First-principles data

C4H4O2N2 in P-1, V_C^{×}, site 2i at 0.25 0.93 0.19, C-rich by r2SCAN+rVV10 → total moment difference (final − initial) 0.0 μB